Ge$_2$InNi$_3$ [P6/mmm, No. 191] by r²SCAN → nearest-neighbour bond length d(Ni–Ge) 2.42 angstrom, nearest-neighbour bond length d(Ni–In) 2.58 angstrom
CrIn$_2$O$_8$Pu [Cmmm, No. 65] by r²SCAN → electron band mass 2.80 m0
YBi2Cu2O4S2 [I4/mmm] by r²SCAN+rVV10 → rigidity modulus 45.1 GPa, Young's modulus (Y) 114 GPa, Poisson's ratio ν 0.27, theoretical density 7.32 g/cc, B 77.5 GPa, Ranganathan–Ostoja-Starzewski anisotropy index 0.70
scheelite-type PbWO4 [I41/a] by r²SCANh → high-frequency relative permittivity 4.39, minimum optical phonon frequency at q = 0 60 cm^-1, maximum phonon frequency ω$_{max}$ at Γ (with NAC) 936 cm^-1 [lab value: electronic permittivity = 4.3 (single crystal, in the basal plane, 293 K, infrared reflectivity oscillator fit)]
AlHfNSc$_2$ [P4/mmm, No. 123] by r²SCAN → electronic density of states at the Fermi level N(E$_F$) 0.49 per eV per atom
Co$_2$Ge$_3$Mo [Pmc2$_1$, No. 26] by HSE → theoretical band gap E$_g$ 0.00 eV
BaHgSnTe4 [P4/nbm] by G0W0 with spin-orbit coupling → theoretical band gap E$_g$ 1.17 eV
Ca3Ta2O8 [C2/c] by r²SCAN → hydrostatic pressure coefficient of the energy gap 4.5 meV/GPa, theoretical hydrostatic deformation potential of the gap (dE_g/dlnV) -0.49 eV, theoretical logarithmic volume derivative of the minimum direct bandgap -0.55 eV, B 109 GPa
Ag$_6$MgZn$_8$ [R-3, No. 148] by r²SCAN → L* 89, CIELAB red-green coordinate a* 2, CIELAB yellow-blue coordinate b* 1, C* 2
MgRhSc$_4$ [F-43m, No. 216] by r²SCAN (remark: the magnetic order is undecided) → net spin moment 0.13 μ_B/atom
Y2Ni3AgSi4 [P-4m2] by r²SCAN (remark: metallic, and in good metals electrons carry most of the heat) → K/G 1.92, longitudinal speed of sound 6.20 km s⁻¹, transverse elastic wave velocity v$_t$ 3.43 km s⁻¹, mean sound velocity v$_m$ 3.82 km s⁻¹, Debye temperature 457 K, amorphous limit of the lattice thermal conductivity 1.2 W/m·K
Br$_2$CoO$_3$Sb$_2$ [P-1, No. 2] by r²SCAN (remark: not the ground state) → net spin moment 0.38 μ_B/atom
Au3Te6BrCl2 [P1] by rVV10 → Hill shear modulus 10.46 GPa, Hill Young's modulus E$_H$ 28.51 GPa, highest Gamma-point phonon wavenumber of the calculated cell 162.9 cm^-1, ΔH$_{mix}$ relative to AuTe$_2$Cl (Cm) and AuTe$_2$Br (Cm) 1.883 meV per atom, ν$_H$ 0.363, isotropic aggregate V$_P$ 2.647 km s⁻¹
A-La$_2$O$_3$, Hf$_{La}$–O$_{i}$ center by r²SCAN (remark: the host may rearrange around Hf_La–O_i(-3)) → trap level E$_t$ − E$_v$ (-1/-3) 4.45 eV
HfSiW [Pnma, No. 62], Ge$_{Si}$ defect, sublattice concentration 1/8 by GGA-PBEsol → electronic density of states near the Fermi level (within about 0.4 eV) 0.398 states/eV per atom
Rb$_2$LiCmI$_6$ [Fm-3m, No. 225] by r²SCAN+rVV10 → total magnetic moment 0.00 μB per formula unit
HfTi3O8 [P-1], O vacancy, site 2i at 0.42 0.63 0.65, in the growth that favours it most by r²SCAN with HSE06 band edges (remark: further charges may be stable) → energy of defect formation with the Fermi level at the gap centre -1.16 eV
Ca$_3$PN(110) deposited on LaLuO$_3$(100) by r²SCAN+rVV10 → ideal work of separation (W$_{sep}$) 0.98 J/m², shortest distance across the interface 2.24 angstrom, interfacial dipole -0.76 eV
Cu$_6$NbTe$_8$V [P-42m, No. 111], Gd$_{Cu}$ defect, 2g site at (0, 0, 0.25), under growth conditions most favorable to the defect by r²SCAN+rVV10 with HSE06 band edges (remark: further charges may be stable) → E$_f$(q = +1, E$_F$ = E$_{VBM}$) 1.73 eV
MgGaAlSe2Te2 [C2] by GGA-PBEsol → elastic Debye temperature θ$_D$ 213.0 K
VCr3 [P4/mmm] by r²SCAN → atomic volume 12.8 Å^3/atom
Cs$_2$HgSe [Fm-3m, No. 225] by r²SCAN (remark: doubtful) → hole eff. mass (directional harmonic avg.) 1.072 m0
Cu$_2$S$_2$Se$_2$SiZn [Fmm2, No. 42], under 12 GPa pressure by revM06 → theoretical direct band gap 4.183 eV
CoN$_3$Sr$_3$ [P6$_3$/m, No. 176] by r²SCAN → electron band mass 0.43 m0